Computed values

GeIn4STe6 [P-3m1] | r2SCAN+rVV10 | V/N 29 Å^3/atom
MoNi5Al4 [P4/mmm], ε_biax = +1% in the (001) plane | GGA-PBEsol | computed band gap 0.0 eV
RhSe4 [P21/c] | r2SCAN+rVV10 | unscreened plasma frequency 2.21 eV | root mean square (RMS) electron velocity on the Fermi surface 2.89 ×10⁵ m/s | product of electrical resistivity ρ and carrier mean free path λ 31.8 ×10⁻¹⁶ Ω m² | ωp,min 0.89 eV | plasma frequency along the direction where it is highest 2.98 eV | resistivity scaling figure of merit ρλ for the best axis 18.9 ×10⁻¹⁶ Ω m²
Sc3Cu2Zn [P4/mmm] | GGA-PBEsol | DOS near EF (about ±0.2 eV) 0.748 states/eV per atom
BaZnP2O7 [P-1], Zn vacancy | r2SCAN with HSE06 band edges | no. of unpaired electrons for defect charge +2 0.00 | no. of unpaired electrons for defect charge -1 1 | no. of unpaired electrons for defect charge -2 0.00
MgTa2Ir3Sb3 [Cc], Ge on Sb's site, site 4a at 0.25 0.25 0.26, in the growth that favours it most | r2SCAN with HSE06 band edges | formation energy for EF in the middle of the band gap 0.12 eV
AgCuS (silver copper sulfide) [Pnma] | r2SCAN with spin–orbit coupling (remark: The undoped crystal's own electrons and holes change the coefficient by 10 μV/K or more up to 10¹⁸ per cm³ at 600 K and up to 10¹⁹ at 900 K, and the second set's often at heavier doping and lower temperature too. Those values, of which some even have their sign reversed, hang on the gap, and on giving electrons and holes the same relaxation time. r2SCAN usually makes a gap too narrow) | conductivity-to-relaxation-time ratio (undoped, a direction, 300 K) 4.8e-06 ×10¹⁸ per Ω m s | conductivity-to-relaxation-time ratio (undoped, a direction, 600 K) 0.010 ×10¹⁸ per Ω m s | conductivity-to-relaxation-time ratio (undoped, a direction, 900 K) 0.18 ×10¹⁸ per Ω m s | intrinsic electrical conductivity in the b direction divided by the relaxation time at 300 K 1.3e-05 ×10¹⁸ per Ω m s | intrinsic electrical conductivity in the b direction divided by the relaxation time at 600 K 0.022 ×10¹⁸ per Ω m s | intrinsic electrical conductivity in the b direction divided by the relaxation time at 900 K 0.36 ×10¹⁸ per Ω m s
Ba3CuSb2O9 [C2/m] | r2SCAN+U | mean net atomic charge of Ba from Bader analysis 1.59 e | mean net atomic charge of Cu from Bader analysis 1.33 e | mean net atomic charge of Sb from Bader analysis 3.00 e | mean net atomic charge of O from Bader analysis -1.35 e